Calculated properties

Formula & Space group & System & Method & Result \\
\hline
RuPSe(010) surface & P21/c, #14 & 5.9 Å thick layer & r2SCAN meta-GGA & surface electron affinity (EA) 4.72 eV \\
MgIrIn & Fddd, #70 & - & r2SCAN meta-GGA & L* (CIELAB colour) 69; CIELAB a* 1; CIELAB b* 1; chroma C* 1 \\